First-principles data

When YMgPd4 [F-43m, No. 216] is calculated with DFT (r2SCAN), the absorption of a small sphere in water (400 to 700 nm) is 20 μm²/μm³ and the absorption of a small sphere in water (700 to 1350 nm) is 4.8 μm²/μm³.

When a (103) slab of CaBe8Cd7Ge16P32 [I-4, No. 82] is calculated with DFT (r2SCAN) (remark: may be polar), the surface energy is 0.81 J/m2.

We ran r2SCAN+rVV10 on F-43m BP(111)B on F-43m GaN(111)A, fit 3 (remark: not checked against measurements) and found that its valence offset (film less substrate) is 1.57 eV and its conduction offset (film less substrate) is 0.79 eV.

We ran r2SCAN+U on Na2PbNiO4 [C2/m] and found that its largest atomic moment is 1.71 μB, its magnetisation is 0.08 T and its lead of parallel spins over the best other order is -13.3 meV per magnetic atom.

We ran DFT (r2SCAN) on TiTa5Ir2 [P-4m2] and found that its absorption of a small sphere in water (400 to 700 nm) is 9.2 μm²/μm³ and its absorption of a small sphere in water (700 to 1350 nm) is 3.2 μm²/μm³.

We ran DFT (r2SCAN) on YPt [Cmcm, No. 63] and found that its states at the Fermi level is 0.68 per eV per atom.

When R-3m RbTbSe2(10-11) on I-42d AgAlS2(110) is calculated with r2SCAN+rVV10, the work of separation is 0.526 J/m², the shortest distance across is 2.38 Å and the interface dipole is -2.06 eV.

When Pb2CdS3 [I4/mmm, No. 139] (+1.5% biaxial strain in the (110) plane, other dimensions held) is calculated with hybrid DFT (HSE06), the computed band gap is 0.96 eV.

We ran DFT-PBEsol on Co8FeAg [P2/c, No. 13] (2 + 2 superlattice) and found that its density of states within about 0.4 eV of the Fermi level is 1.038 states/eV per atom, its spin polarisation near the Fermi level is -64.59 % and its largest spin moment on one atom is 2.577 μB.

When Ba2CaAl [Imm2, No. 44] is calculated with DFT (r2SCAN), the nearest neighbours (Ca–Al) is 3.16 Å and the nearest neighbours (Ba–Al) is 3.51 Å.

When the (100) surface of YInO3 [Pnma] (11.6 Å film) is calculated with MS0 (remark: doubtful: it includes the strain energy of another functional's geometry), the surface energy is 1.28 J/m2.

We ran MACE-MPA-0 (machine-learned potential) on MnHgSe2 [R-3m, No. 166] and found that its volume is 24.6 Å³/atom.